Computed values

compound; system; functional; remark; result
amorphous Ta2O5; Be on Ta's site; HSE; "this method missed its lab check; a learned potential made the glass; only 2 of 6 sites gave a value"; standard deviation over sites of the vertical charge transition level above the VBM, charge -3 to -2 0.02 eV
Si36.36O45.45N18.18 glass; antisite oxygen on the nitrogen site (O_N); HSE; "this method missed its lab check in oxides; a learned potential made the glass; HSE06 spreads holes too much in silica; often inside a band"; standard deviation over sites of the vertical charge transition level above the VBM, charge 0 to -1 0.50 eV
Al25Si12.5O62.5 glass; phosphorus atom occupying a silicon site (P_Si); HSE; "this method missed its lab check; a learned potential made the glass; HSE06 spreads holes too much in silica"; "standard deviation over sites of the vertical charge transition level above the VBM, charge 0 to +1 0.66 eV; standard deviation over sites of the vertical charge transition level above the VBM, charge -1 to 0 0.58 eV"
Al40O60 glass; interstitial titanium (Ti_i); HSE; "this method missed its lab check; a learned potential made the glass"; "standard deviation over sites of the vertical charge transition level above the VBM, charge +3 to +2 0.30 eV; standard deviation over sites of the vertical charge transition level above the VBM, charge +2 to +3 0.48 eV; standard deviation over sites of the vertical charge transition level above the VBM, charge +1 to +2 0.45 eV; standard deviation over sites of the vertical charge transition level above the VBM, charge 0 to +1 0.36 eV"